{"compound": "C49 TiSi2", "space_group": "Cmcm", "system": "dilute Mn solute", "method": "r²SCAN", "heat of solution of Mn [eV]": 0.34, "heat of solution of Mn at saturation [eV]": 1.02, "change of volume by one atom of Mn [Å³]": 1.6}